DFT results

crystal & space group & functional & result \\
\hline
La2CdMoO6 & R-3, No. 148 & MACE-MPA-0 (machine-learned potential) & unit-cell volume (hexagonal axes, 30 atoms) 430.1 Å³ \\
Pd4MnNi4 & I4/mmm, No. 139 & DFT-PBEsol & unit-cell volume (18 atoms) 226.4 Å³; volume per atom 12.58 Å³ \\
Rb3Sc2PuSe6 & C2/m, No. 12 & r2SCAN+rVV10 & unit-cell volume (24 atoms) 688.1 Å³; volume per atom 28.67 Å³ \\
Mo2Ru5 & R-3m, No. 166 & PET-OMat-S (machine-learned potential) & unit-cell volume (hexagonal axes) 302.3 Å³; number of formula units Z 3; volume per atom 14.40 Å³ \\
MgZr & P-3m1, No. 164 & LAK & unit-cell volume (Z = 2) 96.35 Å³ \\
Cs3UI2Cl6 & C2/m, No. 12 & r2SCAN+U & unit-cell volume 1055 Å³; number of formula units Z 2; volume per atom 43.94 Å³ \\
Au3Ag & Pmm2, No. 25 & r2SCAN+rVV10+SOC & unit-cell volume 68.09 Å³; number of formula units Z 1 \\
KOH·3H2O & Cmm2, No. 35 & r2SCAN+rVV10 & unit-cell volume (Z = 4) 380.2 Å³ \\